crystal; symmetry; method; B0 [GPa]
Ru3Sc4Ge; R-3m; r2SCAN; 139
RhCoSe4; P2/m; r2SCAN+rVV10; 68